First-principles data

With r²SCAN, we obtain for perovskite KYbF3 a density of 5.524 g/cc, an average nearest-neighbor distance ⟨dNN⟩ of 2.342 Å, a unit-cell edge length a of 4.325 Å and an average nearest-neighbor distance at the 12-coordinate K site of 3.058 Å.
Calculations on tetragonal ThOSe (001)/cubic SrTiO3 (100) with r2SCAN+rVV10 yield a work of interfacial separation of 0.605 J/m2, a smallest cross-interface atomic separation of 2.84 Å and an interfacial dipole shift of -0.778 eV.
With r²SCAN, we obtain for CaMg2Al2N4 (calcium magnesium aluminum nitride) (Cm) (remark: signs depend on the cell's orientation) a piezoelectric strain constant d11 of 9.1 pC/N, a piezoelectric strain constant d12 of -2.3 pC/N, a piezoelectric strain constant d13 of -7.5 pC/N, a piezoelectric strain constant d15 of -10.2 pC/N, a piezoelectric strain constant d24 of -4.4 pC/N and a piezoelectric strain constant d26 of 2.4 pC/N.
With r2SCAN with HSE06 band edges, we obtain for a copper monovacancy in CuPN2 (I-42d) (remark: further charges may be stable) a charge-state transition level (0/-) referenced to the VBM of 0.55 eV and a charge-state transition level (0/-) under the CBM of 2.74 eV.
Calculations on Mn2AsP (Pmma) with r²SCAN yield an interband ε2 at 0.5 eV of 67, an interband ε2 at 0.75 eV of 56, an interband ε2 at 1 eV of 27, an interband ε2 at 1.25 eV of 20, an interband ε2 at 1.5 eV of 16 and an interband ε2 at 2 eV of 13.
Calculations on HfVMo (Imma) with r²SCAN yield a mean net atomic charge of Hf from Bader analysis of 1.20 e, a mean net atomic charge of V from Bader analysis of 0.09 e and a mean net atomic charge of Mo from Bader analysis of -1.30 e.
Calculations on n-type carriers in ordered In0.5Ga0.25Al0.25Te (C2) with HSE06+SOC yield a Seebeck coefficient S at T = 900 K and doping concentration 1e+18 cm⁻³ of -286 uV/K, a Seebeck coefficient S at T = 900 K and doping concentration 1e+19 cm⁻³ of -461 uV/K, a Seebeck coefficient S at T = 900 K and doping concentration 1e+20 cm⁻³ of -308 uV/K and a Seebeck coefficient S at T = 900 K and doping concentration 1e+21 cm⁻³ of -113 uV/K.
Calculations on Pb2ZrSnO6 (Pmm2) with PBEsol yield an average electron effective mass of 0.35 m_0.
With LDA, we obtain for HgSnSe (mercury tin selenide) (Cmme) (+2% biaxial (001) strain at constant perpendicular cell length) a lowest optical-branch frequency at the BZ center (negative for an imaginary mode) of -53.93 cm⁻¹.
With r2SCAN+D3(BJ), we obtain for ordered GaTe0.25Se0.75 (Cm) (uniaxial [010] strain of +0.8%) an average electron effective mass of 0.17 m_0.
With r2SCAN with HSE06 band edges, we obtain for a substitutional oxygen impurity at the fluorine site in trirutile Li2GeF6 (Wyckoff position 4f (0.28, 0.28, 0)) a spectral width of the emission at T = 300 K (h⁺ capture, initial q = -1) of 0.91 eV.
Calculations on FrLuTe2 (francium lutetium telluride) (P63/mmc) with HSE06 yield a computed minimum direct band gap of 2.361 eV.
Calculations on Na2ZnFe(PO4)2 (P21/c) with r2SCAN+U yield a V/N of 11 Å3/atom.
With r²SCAN, we obtain for tellurium dissolved at low concentration in hexagonal WC (remark: it replaces W; with a chemical potential of -0.35 eV for the replaced atom) a solution enthalpy referenced to the pure solute element of 7.02 eV.
With r2SCAN+rVV10, we obtain for Sr4As2Te (I-42d) a computed band gap of 1.9 eV.
Calculations on a substitutional oxygen impurity at the fluorine site in BaSiF6 (R-3m) (at the chemical potential limit most favorable to the defect) with r2SCAN with HSE06 band edges yield a formation energy (charge 0, Fermi level at VBM) of 1.89 eV and a formation energy (charge -1, Fermi level at VBM) of 6.30 eV.